DFT results

ordered Mg₀.₂₅Zn₀.₇₅O (space group Pm) | DFT (PBEsol) | lowest Γ-point phonon frequency excluding acoustic modes (imaginary reported as negative) 89.90 cm⁻¹
ordered Cs₀.₅Rb₁.₅KAs (space group P3m1), -2% [0001] uniaxial strain | DFT (PBEsol) | volume per atom 39.8 A^3/atom
AlAs₂LiO₇ (space group C2), calculated at 600 K | DFT (r2SCAN) | lattice thermal conductivity 2.7 W/(m·K) | lattice thermal conductivity κ_pure of isotopically pure material 2.7 W/(m·K) | lattice thermal conductivity at a grain size of 100 nm 2.4 W/(m·K) | lattice heat diffusivity 0.79 mm²/s | isochoric volumetric heat capacity 3.41 MJ/(m³ K) | heat-capacity-weighted anharmonic linewidth-to-frequency ratio in percent 6.1
F₆IrRu (space group R3̄), calculated at 300 K | DFT (r2SCAN) | frequency at 50% cumulative lattice thermal conductivity 67 cm⁻¹ | frequency at 90% cumulative lattice thermal conductivity 138 cm⁻¹
LiNbRuSn (space group F-43m) | DFT (r2SCAN) | volume per atom 15.7 A^3/atom
CaGe₂RhRu (space group I4̄m2) | DFT (r2SCAN) | formation energy per atom -0.73 eV atom⁻¹
BaYPd2As2 (space group P-3m1) | DFT (r2SCAN) | E_F-referenced center of mass of the occupied As 4s partial DOS -10.87 eV | occupation n_4p per As atom 4.1 | E_F-referenced center of mass of the occupied As 4p partial DOS -2.72 eV
In₃Pt₂ScY₂ (space group Amm2) | DFT (r2SCAN) | DOS at E_F 0.54 per eV per atom
O₆Si₂V (space group C2/c) | hybrid DFT (HSE06) (remark: the magnetic order is undecided) | net magnetization 0.00 μB per atom
GeHf₃O₈ (space group I4̄2m), holes in the valence band | r²SCAN+SOC | S at carrier concentration 1e+18 cm⁻³ and T = 900 K 855 μV/K | S at carrier concentration 1e+19 cm⁻³ and T = 900 K 657 μV/K | S at carrier concentration 1e+20 cm⁻³ and T = 900 K 459 μV/K | S at carrier concentration 1e+21 cm⁻³ and T = 900 K 263 μV/K
Nb₂NiS₆ (space group C2/m) | r²SCAN+rVV10 | absorptive part of the interband relative permittivity at 3 eV 8.3 | absorptive part of the interband relative permittivity at 5 eV 12
ordered Ag₂Si₀.₅Ge₀.₅SeTe₂ (space group Cm) | DFT (PBEsol) | formation energy per atom -0.06 eV atom⁻¹